* AgBF4 (#62), mobile holes (h⁺): r2SCAN + spin-orbit coupling (remark: The holes are so heavy that they may hop rather than move in bands, which the calculation assumes) thermoelectric power at 900 K and a carrier density of 1e+18 cm⁻³ 910 μV/K, thermoelectric power at 900 K and a carrier density of 1e+19 cm⁻³ 712 μV/K, thermoelectric power at 900 K and a carrier density of 1e+20 cm⁻³ 513 μV/K, thermoelectric power at 900 K and a carrier density of 1e+21 cm⁻³ 314 μV/K
* CdC4N2H4Cl2 (#12), electrons in the conduction band: HSE06 + spin-orbit coupling thermoelectric power at 900 K and a carrier density of 1e+18 cm⁻³ -706 μV/K, thermoelectric power at 900 K and a carrier density of 1e+19 cm⁻³ -507 μV/K, thermoelectric power at 900 K and a carrier density of 1e+20 cm⁻³ -310 μV/K, thermoelectric power at 900 K and a carrier density of 1e+21 cm⁻³ -125 μV/K
* Mg6GeO8 (Fm-3m), holes: HSE06 + spin-orbit coupling thermoelectric power at 900 K and a carrier density of 1e+18 cm⁻³ 899 μV/K, thermoelectric power at 900 K and a carrier density of 1e+19 cm⁻³ 701 μV/K, thermoelectric power at 900 K and a carrier density of 1e+20 cm⁻³ 503 μV/K, thermoelectric power at 900 K and a carrier density of 1e+21 cm⁻³ 305 μV/K
* SrGe3S4 (#6), electrons in the conduction band: HSE06 + spin-orbit coupling thermoelectric power at 900 K and a carrier density of 1e+18 cm⁻³ -527 μV/K, thermoelectric power at 900 K and a carrier density of 1e+19 cm⁻³ -331 μV/K, thermoelectric power at 900 K and a carrier density of 1e+20 cm⁻³ -140 μV/K
* SrAlB3O7 (#67), mobile holes (h⁺): HSE06 + spin-orbit coupling thermoelectric power at 900 K and a carrier density of 1e+18 cm⁻³ 816 μV/K, thermoelectric power at 900 K and a carrier density of 1e+19 cm⁻³ 618 μV/K, thermoelectric power at 900 K and a carrier density of 1e+20 cm⁻³ 420 μV/K, thermoelectric power at 900 K and a carrier density of 1e+21 cm⁻³ 226 μV/K
* RhPS4 (P-1), electrons: HSE06 + spin-orbit coupling thermoelectric power at 900 K and a carrier density of 1e+18 cm⁻³ -741 μV/K, thermoelectric power at 900 K and a carrier density of 1e+19 cm⁻³ -542 μV/K, thermoelectric power at 900 K and a carrier density of 1e+20 cm⁻³ -346 μV/K, thermoelectric power at 900 K and a carrier density of 1e+21 cm⁻³ -163 μV/K
* Ag2SiSe3 (#36), electrons in the conduction band: r2SCAN + spin-orbit coupling thermoelectric power at 900 K and a carrier density of 1e+18 cm⁻³ -411 μV/K, thermoelectric power at 900 K and a carrier density of 1e+19 cm⁻³ -227 μV/K, thermoelectric power at 900 K and a carrier density of 1e+20 cm⁻³ -89 μV/K
* KAlH4P4O14 (#2), mobile holes (h⁺): HSE06 + spin-orbit coupling thermoelectric power at 900 K and a carrier density of 1e+18 cm⁻³ 805 μV/K, thermoelectric power at 900 K and a carrier density of 1e+19 cm⁻³ 607 μV/K, thermoelectric power at 900 K and a carrier density of 1e+20 cm⁻³ 408 μV/K, thermoelectric power at 900 K and a carrier density of 1e+21 cm⁻³ 207 μV/K
* rock-salt CaTe (#225), mobile holes (h⁺): HSE06 + spin-orbit coupling thermoelectric power at 900 K and a carrier density of 1e+18 cm⁻³ 589 μV/K, thermoelectric power at 900 K and a carrier density of 1e+19 cm⁻³ 392 μV/K, thermoelectric power at 900 K and a carrier density of 1e+20 cm⁻³ 204 μV/K, thermoelectric power at 900 K and a carrier density of 1e+21 cm⁻³ 69 μV/K
* Sr2HfS4 (#55), mobile holes (h⁺): r2SCAN + spin-orbit coupling thermoelectric power at 900 K and a carrier density of 1e+18 cm⁻³ 659 μV/K, thermoelectric power at 900 K and a carrier density of 1e+19 cm⁻³ 462 μV/K, thermoelectric power at 900 K and a carrier density of 1e+20 cm⁻³ 272 μV/K, thermoelectric power at 900 K and a carrier density of 1e+21 cm⁻³ 118 μV/K
* Zr2FePdBi2 (I-42d), electrons: HSE06 + spin-orbit coupling thermoelectric power at 900 K and a carrier density of 1e+18 cm⁻³ -422 μV/K, thermoelectric power at 900 K and a carrier density of 1e+19 cm⁻³ -497 μV/K, thermoelectric power at 900 K and a carrier density of 1e+20 cm⁻³ -310 μV/K, thermoelectric power at 900 K and a carrier density of 1e+21 cm⁻³ -149 μV/K
* orthorhombic Sc2W3O12, electrons in the conduction band: HSE06 hybrid DFT thermoelectric power at 900 K and a carrier density of 1e+18 cm⁻³ -734 μV/K, thermoelectric power at 900 K and a carrier density of 1e+19 cm⁻³ -535 μV/K, thermoelectric power at 900 K and a carrier density of 1e+20 cm⁻³ -338 μV/K, thermoelectric power at 900 K and a carrier density of 1e+21 cm⁻³ -147 μV/K
* Zr3Pd4Bi2Sb2 (#121), electrons in the conduction band: r2SCAN + spin-orbit coupling (remark: The undoped crystal's own electrons and holes change the coefficient by 10 μV/K or more up to 10¹⁸ per cm³ at 600 K and up to 10¹⁹ at 900 K, and the second set's often at heavier doping and lower temperature too. Those values hang on the gap, and on giving electrons and holes the same relaxation time. HSE06 gives these bands a gap of 0.78 eV) thermoelectric power at 900 K and a carrier density of 1e+18 cm⁻³ -148 μV/K, thermoelectric power at 900 K and a carrier density of 1e+19 cm⁻³ -402 μV/K, thermoelectric power at 900 K and a carrier density of 1e+20 cm⁻³ -320 μV/K, thermoelectric power at 900 K and a carrier density of 1e+21 cm⁻³ -145 μV/K
* MgNb2O4 (#57), electrons in the conduction band: HSE06 + spin-orbit coupling thermoelectric power at 900 K and a carrier density of 1e+18 cm⁻³ -764 μV/K, thermoelectric power at 900 K and a carrier density of 1e+19 cm⁻³ -566 μV/K, thermoelectric power at 900 K and a carrier density of 1e+20 cm⁻³ -368 μV/K, thermoelectric power at 900 K and a carrier density of 1e+21 cm⁻³ -176 μV/K
* AcOCl (P4/nmm), electrons: HSE06 + spin-orbit coupling thermoelectric power at 900 K and a carrier density of 1e+18 cm⁻³ -551 μV/K, thermoelectric power at 900 K and a carrier density of 1e+19 cm⁻³ -354 μV/K, thermoelectric power at 900 K and a carrier density of 1e+20 cm⁻³ -170 μV/K
* SrSbSe2F (#129), electrons in the conduction band: r2SCAN + spin-orbit coupling (remark: The undoped crystal's own electrons and holes change the coefficient by 10 μV/K or more up to 10¹⁹ per cm³ at 300 K, up to 10²⁰ at 600 K and up to 10²⁰ at 900 K, and the second set's often at heavier doping and lower temperature too. Those values, of which some even have their sign reversed, hang on the gap, and on giving electrons and holes the same relaxation time. r2SCAN usually makes a gap too narrow. HSE06 gives these bands a gap of 0.06 eV) thermoelectric power at 900 K and a carrier density of 1e+18 cm⁻³ -36 μV/K, thermoelectric power at 900 K and a carrier density of 1e+19 cm⁻³ -54 μV/K, thermoelectric power at 900 K and a carrier density of 1e+20 cm⁻³ -168 μV/K, thermoelectric power at 900 K and a carrier density of 1e+21 cm⁻³ -126 μV/K
* β-Ca2SiO4 (#14), electrons in the conduction band: HSE06 + spin-orbit coupling thermoelectric power at 900 K and a carrier density of 1e+18 cm⁻³ -541 μV/K, thermoelectric power at 900 K and a carrier density of 1e+19 cm⁻³ -344 μV/K, thermoelectric power at 900 K and a carrier density of 1e+20 cm⁻³ -161 μV/K
* SrLaAlS4 (P21/m), electrons: HSE06 + spin-orbit coupling thermoelectric power at 900 K and a carrier density of 1e+18 cm⁻³ -570 μV/K, thermoelectric power at 900 K and a carrier density of 1e+19 cm⁻³ -373 μV/K, thermoelectric power at 900 K and a carrier density of 1e+20 cm⁻³ -186 μV/K
* SrBiO3 (#15), electrons in the conduction band: HSE06 + spin-orbit coupling thermoelectric power at 900 K and a carrier density of 1e+18 cm⁻³ -585 μV/K, thermoelectric power at 900 K and a carrier density of 1e+19 cm⁻³ -390 μV/K, thermoelectric power at 900 K and a carrier density of 1e+20 cm⁻³ -204 μV/K, thermoelectric power at 900 K and a carrier density of 1e+21 cm⁻³ -75 μV/K
* Rb2SiAs2 (#72), electrons in the conduction band: r2SCAN + spin-orbit coupling thermoelectric power at 900 K and a carrier density of 1e+18 cm⁻³ -724 μV/K, thermoelectric power at 900 K and a carrier density of 1e+19 cm⁻³ -530 μV/K, thermoelectric power at 900 K and a carrier density of 1e+20 cm⁻³ -334 μV/K, thermoelectric power at 900 K and a carrier density of 1e+21 cm⁻³ -152 μV/K
* Cd2P3Cl (#15), electrons in the conduction band: HSE06 + spin-orbit coupling thermoelectric power at 900 K and a carrier density of 1e+18 cm⁻³ -575 μV/K, thermoelectric power at 900 K and a carrier density of 1e+19 cm⁻³ -378 μV/K, thermoelectric power at 900 K and a carrier density of 1e+20 cm⁻³ -191 μV/K, thermoelectric power at 900 K and a carrier density of 1e+21 cm⁻³ -53 μV/K
* arsenopyrite-type RuSbTe, mobile holes (h⁺): HSE06 + spin-orbit coupling thermoelectric power at 900 K and a carrier density of 1e+18 cm⁻³ 552 μV/K, thermoelectric power at 900 K and a carrier density of 1e+19 cm⁻³ 498 μV/K, thermoelectric power at 900 K and a carrier density of 1e+20 cm⁻³ 309 μV/K, thermoelectric power at 900 K and a carrier density of 1e+21 cm⁻³ 149 μV/K
* BaCuAs (#194), electrons in the conduction band: HSE06 + spin-orbit coupling thermoelectric power at 900 K and a carrier density of 1e+18 cm⁻³ 24 μV/K, thermoelectric power at 900 K and a carrier density of 1e+19 cm⁻³ -18 μV/K, thermoelectric power at 900 K and a carrier density of 1e+20 cm⁻³ -186 μV/K, thermoelectric power at 900 K and a carrier density of 1e+21 cm⁻³ -102 μV/K
* Zn8Se7S (F-43m), holes: HSE06 + spin-orbit coupling thermoelectric power at 900 K and a carrier density of 1e+18 cm⁻³ 665 μV/K, thermoelectric power at 900 K and a carrier density of 1e+19 cm⁻³ 467 μV/K, thermoelectric power at 900 K and a carrier density of 1e+20 cm⁻³ 275 μV/K, thermoelectric power at 900 K and a carrier density of 1e+21 cm⁻³ 117 μV/K
* Sr3Ca2Si2N6 (#15), mobile holes (h⁺): r2SCAN + spin-orbit coupling thermoelectric power at 900 K and a carrier density of 1e+18 cm⁻³ 717 μV/K, thermoelectric power at 900 K and a carrier density of 1e+19 cm⁻³ 519 μV/K, thermoelectric power at 900 K and a carrier density of 1e+20 cm⁻³ 323 μV/K, thermoelectric power at 900 K and a carrier density of 1e+21 cm⁻³ 142 μV/K
* Ca5(PO4)3F (P63/m), holes: HSE06 + spin-orbit coupling (remark: The holes are so heavy that they may hop rather than move in bands, which the calculation assumes) thermoelectric power at 900 K and a carrier density of 1e+18 cm⁻³ 848 μV/K, thermoelectric power at 900 K and a carrier density of 1e+19 cm⁻³ 650 μV/K, thermoelectric power at 900 K and a carrier density of 1e+20 cm⁻³ 452 μV/K, thermoelectric power at 900 K and a carrier density of 1e+21 cm⁻³ 255 μV/K
* Zn2SiO4 phase III, electrons in the conduction band: HSE06 + spin-orbit coupling thermoelectric power at 900 K and a carrier density of 1e+18 cm⁻³ -515 μV/K, thermoelectric power at 900 K and a carrier density of 1e+19 cm⁻³ -319 μV/K, thermoelectric power at 900 K and a carrier density of 1e+20 cm⁻³ -141 μV/K
* Ba(AsF6)2 (#1), electrons in the conduction band: HSE06 + spin-orbit coupling thermoelectric power at 900 K and a carrier density of 1e+18 cm⁻³ -619 μV/K, thermoelectric power at 900 K and a carrier density of 1e+19 cm⁻³ -421 μV/K, thermoelectric power at 900 K and a carrier density of 1e+20 cm⁻³ -228 μV/K, thermoelectric power at 900 K and a carrier density of 1e+21 cm⁻³ -69 μV/K
* ilmenite NaBiO3, mobile holes (h⁺): r2SCAN + spin-orbit coupling (remark: The undoped crystal's own electrons and holes change the coefficient by 10 μV/K or more up to 10¹⁸ per cm³ at 900 K, and the second set's often at heavier doping and lower temperature too. Those values hang on the gap, and on giving electrons and holes the same relaxation time. r2SCAN usually makes a gap too narrow. HSE06 gives these bands a gap of 2.66 eV; The holes are so heavy that they may hop rather than move in bands, which the calculation assumes) thermoelectric power at 900 K and a carrier density of 1e+18 cm⁻³ 937 μV/K, thermoelectric power at 900 K and a carrier density of 1e+19 cm⁻³ 751 μV/K, thermoelectric power at 900 K and a carrier density of 1e+20 cm⁻³ 552 μV/K, thermoelectric power at 900 K and a carrier density of 1e+21 cm⁻³ 355 μV/K
* TlDyTe2 (#166), mobile holes (h⁺): r2SCAN + spin-orbit coupling (remark: The undoped crystal's own electrons and holes change the coefficient by 10 μV/K or more up to 10¹⁸ per cm³ at 900 K, and the second set's often at heavier doping and lower temperature too. Those values hang on the gap, and on giving electrons and holes the same relaxation time. r2SCAN usually makes a gap too narrow. In the DFT code and without spin-orbit coupling, HSE06 gives these bands a gap of 0.95 eV) thermoelectric power at 900 K and a carrier density of 1e+18 cm⁻³ 220 μV/K, thermoelectric power at 900 K and a carrier density of 1e+19 cm⁻³ 240 μV/K, thermoelectric power at 900 K and a carrier density of 1e+20 cm⁻³ 100 μV/K
* Rb2LiAlBi2 (#72), mobile holes (h⁺): r2SCAN + spin-orbit coupling (remark: The undoped crystal's own electrons and holes change the coefficient by 10 μV/K or more up to 10¹⁸ per cm³ at 600 K and up to 10¹⁹ at 900 K, and the second set's often at heavier doping and lower temperature too. Those values hang on the gap, and on giving electrons and holes the same relaxation time. r2SCAN usually makes a gap too narrow. HSE06 gives these bands a gap of 0.55 eV) thermoelectric power at 900 K and a carrier density of 1e+18 cm⁻³ 79 μV/K, thermoelectric power at 900 K and a carrier density of 1e+19 cm⁻³ 321 μV/K, thermoelectric power at 900 K and a carrier density of 1e+20 cm⁻³ 177 μV/K, thermoelectric power at 900 K and a carrier density of 1e+21 cm⁻³ 72 μV/K
* IrS2 (#62), mobile holes (h⁺): HSE06 + spin-orbit coupling thermoelectric power at 900 K and a carrier density of 1e+18 cm⁻³ 544 μV/K, thermoelectric power at 900 K and a carrier density of 1e+19 cm⁻³ 546 μV/K, thermoelectric power at 900 K and a carrier density of 1e+20 cm⁻³ 351 μV/K, thermoelectric power at 900 K and a carrier density of 1e+21 cm⁻³ 156 μV/K